Computed values

formula, space group, system, theory, result
W₅Si₃, No. 129, dilute Cu solute, r²SCAN, solution energy of Cu 0.92 eV; ΔH_sol(Cu) at saturation 0.92 eV; change in supercell volume due to one Cu atom -3.1 Å3
Re₃B₄, No. 63, dilute Cu solute, r²SCAN, solution energy of Cu 2.39 eV; ΔH_sol(Cu) at saturation 2.39 eV; change in supercell volume due to one Cu atom -1.2 Å3; solution enthalpy difference (at saturation minus from the element) 0.00 eV
Fe2Co3Al, P-3m1, dilute Cu solute, r²SCAN, solution energy of Cu 0.54 eV; ΔH_sol(Cu) at saturation 0.57 eV; change in supercell volume due to one Cu atom 2.6 Å3; solution enthalpy difference (at saturation minus from the element) 0.03 eV
Ta3W4, I4/mmm, dilute Cu solute, r²SCAN, solution energy of Cu 1.47 eV; ΔH_sol(Cu) at saturation 1.47 eV; change in supercell volume due to one Cu atom -2.0 Å3; solution enthalpy difference (at saturation minus from the element) 0.00 eV